Computed values

CaMg2Cu2Si2 in R-3m by DFT-r2SCAN → electronic DOS at the Fermi energy 0.21 per eV per atom
Mg7Sn in P-6m2 by DFT-r2SCAN → electronic DOS at the Fermi energy 0.43 per eV per atom
Ca2MgIr3Ga4 in P-4m2 by DFT-r2SCAN → electronic DOS at the Fermi energy 0.44 per eV per atom
KAu3Si2 in C2/m by DFT-r2SCAN → electronic DOS at the Fermi energy 0.11 per eV per atom
YSc4Rh5 in P4/mmm by DFT-r2SCAN → electronic DOS at the Fermi energy 0.33 per eV per atom
La2Pd9Ag in P4/mmm by DFT-r2SCAN → electronic DOS at the Fermi energy 0.66 per eV per atom
Sc3Rh7As4 in C2/m by DFT-r2SCAN → electronic DOS at the Fermi energy 0.57 per eV per atom
Ti2AuGa in Cmmm by DFT-r2SCAN → electronic DOS at the Fermi energy 0.53 per eV per atom